ZrSc6Y (#187) by r²SCAN -> energy above the hull (EAH) 41 meV per atom, crystal binding energy relative to isolated atoms 4.21 eV atom⁻¹, DOS at EF 1.05 per eV per atom, bare linear specific-heat coefficient γb 19.84 mJ/(mol K²), density 3.65 g cm⁻³
Ho2Zn17 (R-3m) by r²SCAN -> energy above the hull (EAH) 0.0 meV per atom, DOS at EF 0.21 per eV per atom, bare linear specific-heat coefficient γb 9.3 mJ/(mol K²), density 8.22 g cm⁻³
Pt2PdLa2 (#71) by r²SCAN -> energy above the hull (EAH) 35 meV per atom, crystal binding energy relative to isolated atoms 5.76 eV atom⁻¹, DOS at EF 0.55 per eV per atom, bare linear specific-heat coefficient γb 6.50 mJ/(mol K²), density 11.13 g cm⁻³, spin-orbit-corrected formation energy per atom -1.064 eV atom⁻¹
Pb2PtRb (#63) by r²SCAN -> energy above the hull (EAH) 0.0 meV per atom, crystal binding energy relative to isolated atoms 3.37 eV atom⁻¹, DOS at EF 0.41 per eV per atom, bare linear specific-heat coefficient γb 3.84 mJ/(mol K²), density 9.47 g cm⁻³, spin-orbit-corrected formation energy per atom -0.327 eV atom⁻¹
Al2ZnHf (#123) by r²SCAN -> energy above the hull (EAH) 0.0 meV per atom, crystal binding energy relative to isolated atoms 4.18 eV atom⁻¹, DOS at EF 0.24 per eV per atom, bare linear specific-heat coefficient γb 2.24 mJ/(mol K²), density 7.56 g cm⁻³, spin-orbit-corrected formation energy per atom -0.423 eV atom⁻¹
GaRu5Nb2Si2 (#127) by r²SCAN -> energy above the hull (EAH) 84 meV per atom, crystal binding energy relative to isolated atoms 6.17 eV atom⁻¹, DOS at EF 0.29 per eV per atom, bare linear specific-heat coefficient γb 6.9 mJ/(mol K²), density 9.47 g cm⁻³
FeYB4 (#55) by r²SCAN -> energy above the hull (EAH) 0.0 meV per atom, crystal binding energy relative to isolated atoms 6.18 eV atom⁻¹, DOS at EF 0.20 per eV per atom, bare linear specific-heat coefficient γb 2.82 mJ/(mol K²), density 5.43 g cm⁻³
Pt3FeV (#15) by r²SCAN -> energy above the hull (EAH) 38 meV per atom, crystal binding energy relative to isolated atoms 5.75 eV atom⁻¹, DOS at EF 0.73 per eV per atom, bare linear specific-heat coefficient γb 8.65 mJ/(mol K²), density 16 g cm⁻³, spin-orbit-corrected formation energy per atom -0.456 eV atom⁻¹
NiY2Ge3 (#191) by r²SCAN -> energy above the hull (EAH) 3 meV per atom, crystal binding energy relative to isolated atoms 4.91 eV atom⁻¹, DOS at EF 0.33 per eV per atom, bare linear specific-heat coefficient γb 4.74 mJ/(mol K²), density 6.42 g cm⁻³
GaNi9Nb2 (#123) by r²SCAN -> energy above the hull (EAH) 42 meV per atom, crystal binding energy relative to isolated atoms 5.05 eV atom⁻¹, DOS at EF 0.65 per eV per atom, bare linear specific-heat coefficient γb 18.4 mJ/(mol K²), density 9.25 g cm⁻³
TiGaSr2O6 (#225) by r²SCAN -> energy above the hull (EAH) 69 meV per atom, crystal binding energy relative to isolated atoms 5.65 eV atom⁻¹, DOS at EF 0.41 per eV per atom, bare linear specific-heat coefficient γb 9.6 mJ/(mol K²), density 5.42 g cm⁻³
BaBiAs (C2/m) by r²SCAN+rVV10 -> energy above the hull (EAH) 87 meV per atom, crystal binding energy relative to isolated atoms 3.44 eV atom⁻¹, DOS at EF 0.21 per eV per atom, bare linear specific-heat coefficient γb 1.50 mJ/(mol K²), density 6.60 g cm⁻³, spin-orbit-corrected formation energy per atom -0.828 eV atom⁻¹
niobium subnitride (Nb2N) (#58) by r²SCAN -> energy above the hull (EAH) 37 meV per atom, crystal binding energy relative to isolated atoms 6.90 eV atom⁻¹, DOS at EF 0.45 per eV per atom, bare linear specific-heat coefficient γb 3.21 mJ/(mol K²), density 8.22 g cm⁻³ [observed: Nb2N (β, hexagonal, L'3 type, P63/mmc): density 8.33 g/cm³ (directly measured density)]
Mo2Ti4Si5 (#72) by r²SCAN -> energy above the hull (EAH) 2 meV per atom, crystal binding energy relative to isolated atoms 5.57 eV atom⁻¹, DOS at EF 0.38 per eV per atom, bare linear specific-heat coefficient γb 9.8 mJ/(mol K²), density 5.45 g cm⁻³
PbPtCa (#62) by r²SCAN -> energy above the hull (EAH) 0.0 meV per atom, crystal binding energy relative to isolated atoms 4.33 eV atom⁻¹, DOS at EF 0.48 per eV per atom, bare linear specific-heat coefficient γb 3.42 mJ/(mol K²), density 10.38 g cm⁻³, spin-orbit-corrected formation energy per atom -0.772 eV atom⁻¹
Pt3Ni4 (#139) by r²SCAN -> energy above the hull (EAH) 59 meV per atom, crystal binding energy relative to isolated atoms 5.15 eV atom⁻¹, DOS at EF 0.84 per eV per atom, bare linear specific-heat coefficient γb 13.86 mJ/(mol K²), density 15.27 g cm⁻³, spin-orbit-corrected formation energy per atom -0.053 eV atom⁻¹